Eu3Mn2CmO8 in Amm2
functional: r2SCAN+U
sizes of spin moments (with spin-orbit coupling, Eu): 6.33 μB
sizes of spin moments (with spin-orbit coupling, Mn): 3.36 μB
sizes of spin moments (with spin-orbit coupling, Cm): 6.14 μB
net spin moment (with spin-orbit coupling): 18.20 μB per formula unit

NaLi6IrO6 in C2/m
functional: r²SCAN
sizes of spin moments (with spin-orbit coupling, Ir): 0.77 μB

PuCl₅F in Imm2
functional: r2SCAN+rVV10
sizes of spin moments (with spin-orbit coupling, Pu): 3.24 μB
net spin moment (with spin-orbit coupling): 3.38 μB per formula unit

Eu₃PaO₆ (europium protactinium oxide) in R3̄
functional: r²SCAN
sizes of spin moments (with spin-orbit coupling, Eu): 6.41 μB
net spin moment (with spin-orbit coupling): 19.93 μB per formula unit

UTe₂Br in C2/m
functional: r2SCAN+rVV10
sizes of spin moments (with spin-orbit coupling, U): 1.86 μB
sizes of spin moments (with spin-orbit coupling, Te): 0.12 μB

HgMnO₃ (mercury manganese oxide) in P1̄
functional: r2SCAN+U
sizes of spin moments (with spin-orbit coupling, Mn): 2.61 μB

Bi₄Al₇CrO₁₈ (bismuth aluminum chromium oxide) in P2
functional: r2SCAN+U
sizes of spin moments (with spin-orbit coupling, Cr): 2.40 μB
net spin moment (with spin-orbit coupling): 2.99 μB per formula unit

RbCrSbCl6 in C2
functional: r2SCAN+U+rVV10
sizes of spin moments (with spin-orbit coupling, Cr): 3.44 μB